* wurtzite aluminum nitride, under 3 GPa: GW (G0W0@PBE) calculated band gap 5.79 eV; vs experiment: AlN (wurtzite, P63mc) at ambient pressure: band gap 6.2 eV (298 K)
* rutile stannic oxide, under 8 GPa: HSE06@PBE calculated band gap 3.18 eV; vs experiment: SnO2 (P42/mnm): band gap 3.5 eV (n-type electrode)